First-principles data

With DFT-r2SCAN, we obtain for strontium hexafluorosilicate (SrSiF₆) (R3̄m) (remark: has imaginary modes) a largest ω_LO among the polar modes of 840 1/cm.

Calculations on AuAg₄Sn (Pm) with PET-OMat-S (machine-learned potential) yield a V/N of 19.0 Å^3/atom.

Calculations on La₂PdRhO₆ (C2/m) with DFT-r2SCAN yield a minimum rhodium–oxygen bond distance d_min of 1.98 Å, a minimum palladium–oxygen bond distance d_min of 2.01 Å and a minimum lanthanum–oxygen bond distance d_min of 2.33 Å.

With DFT-r2SCAN, we obtain for scandium arsenate (ScAsO₄) (Cmcm) (remark: without LO-TO splitting) a highest-frequency Γ mode without LO–TO splitting of 922 1/cm.

With DFT-r2SCAN, we obtain for Ti5ZnSb2 (I4/mcm) a lattice constant a of 10.43 Å, a unit-cell edge length c of 5.171 Å, a crystallographic density D_x of 6.477 g/cm^3, a mean nearest-neighbour (NN) spacing of 2.696 Å and a shortest interatomic distance d_min of 2.585 Å.

With DFT-r2SCAN, we obtain for Pd2PtSn (P4/mmm) (-1.5% biaxial strain in the (001) plane) a mean Fermi velocity ⟨v_F⟩ of 2.465 10⁵ m/s, a strain energy E_s of 6.116 meV per atom and an average of the two in-plane principal stresses (tension taken as positive) of -4.141 GPa.

With r2SCAN+rVV10, we obtain for C₁₆H₁₇NO (P2₁) a stiffness coefficient c46 of -0.4 GPa.

Calculations on the (102) surface of Ca5Au4 (P21/c) with DFT-r2SCAN yield a specific surface energy of 0.69 J m-2.

Calculations on anti-PbO-type cobalt(II) selenide with DFT-HSE06 yield an average electron effective mass of 1.60 mₑ.

Calculations on In₄AlP₅ (I4̄m2) with DFT-r2SCAN yield a lattice constant a of 4.109 Å, a unit-cell edge length c of 29.11 Å, a crystallographic density D_x of 4.333 g/cm^3 and a mean nearest-neighbour (NN) spacing of 2.503 Å.

With DFT-r2SCAN, we obtain for La₂IrPd₃Ge₄ (P4mm) a mean Bader basin volume V_Bader of La of 21.3 Å³, a mean Bader basin volume V_Bader of Ir of 23.0 Å³, a mean Bader basin volume V_Bader of Pd of 20.0 Å³ and a mean Bader basin volume V_Bader of Ge of 16.9 Å³.

With r2SCAN shifted to the HSE06 gap, we obtain for PbCl2-type thorium disulfide (Pnma) a computed absorption threshold measured from the band-gap energy of 0.87 eV, a lowest photon energy with direct absorption coefficient α_dir ≥ 10 μm⁻¹ of 3.35 eV, a coefficient of direct absorption for 589 nm light of 0.086 per μm and a maximum theoretical PV efficiency for a 0.5-micrometer-thick absorber (direct absorption only) of 8.4 %.

Calculations on Ag2ZnGa (Imm2) with DFT-r2SCAN yield a ρ × λ (worst axis) of 10.4 ×10⁻¹⁶ Ω m².

Calculations on Ba2CuOsO6 (I4/mmm) with DFT-HSE06 yield a maximum magnitude of the atomic-sphere moment μ(Os) of 0.90 μB, a maximum magnitude of the atomic-sphere moment μ(Cu) of 0.79 μB and a maximum magnitude of the atomic-sphere moment μ(O) of 0.16 μB.

Calculations on the (001) facet of MnPt₆Ni₅ (P2/m) (19.4 Å thin film) with DFT-r2SCAN yield a magnetic moment of 0.88 Bohr magnetons per atom.

Calculations on Cu₂MgSiSe₃S (Cm) with DFT-r2SCAN yield a longitudinal e_max of 0.23 C m⁻², a highest longitudinal piezoelectric charge constant d of 2.9 pC/N, a highest shear-mode piezoelectric charge coefficient of 5.4 pC/N, an absolute hydrostatic piezoelectric constant d_h of 0.9 pC/N, a maximum longitudinal piezoelectric voltage coefficient of 36.0 mV m/N and a max. coupling kt² of 0.6 %.

With DFT-r2SCAN, we obtain for V₃Ni₂Rh₃ (Immm) a mean Bader basin volume V_Bader of V of 9.5 Å³, a mean Bader basin volume V_Bader of Ni of 11.8 Å³ and a mean Bader basin volume V_Bader of Rh of 16.6 Å³.

Calculations on AgAuF₄(100) deposited on Ge(100), fit 2 with r2SCAN+rVV10 yield a separation work of 2.01 J m-2, a shortest film–substrate distance of 1.77 Å and an interface dipole of 1.64 eV.

Calculations on Sc3FeRh4 (P4/mmm) with DFT-r2SCAN yield an EFG tensor eigenvalue V_zz for Fe of 0.49 ×10²¹ V/m² and an asymmetry parameter of the electric field gradient at Fe of 0.00.

Calculations on a (101) thin film of Y₃Rh₂Sn (thickness t ≈ 10 Å (ordered-cell indices), Ir substitution at the outermost Rh sites) with DFT-HSE06 yield an electron work function of 3.16 eV.

With DFT-r2SCAN, we obtain for Ta₃Mo (Pmma) an interband imaginary permittivity ε″ at 3 eV of 18 and an interband imaginary permittivity ε″ at 5 eV of 17.

Calculations on Cr on the Mg site (Cr_{Mg}) in wurtz-stannite Cu₂MgSiSe₄ with r2SCAN with HSE06 band edges (remark: further charges may be stable) yield an acceptor ionization energy (-1/0) of 1.37 eV and a (-1/0) charge transition level below the CBM of 0.73 eV.

With PET-OMat-S (machine-learned potential), we obtain for Cr₃Hf₄ (I4/mmm) a G_H of 37.86 GPa, a VRH-averaged elastic modulus E of 99.43 GPa, a second-order elastic constant C11 of 168.8 GPa, a second-order elastic constant C12 of 49.18 GPa, a second-order elastic constant C13 of 60.29 GPa and a second-order elastic constant C33 of 125.3 GPa.

Calculations on V3CrFe2 (P4/mmm) with DFT-r2SCAN yield a minimum vanadium–iron bond distance d_min of 2.54 Å and a minimum vanadium–chromium bond distance d_min of 2.56 Å.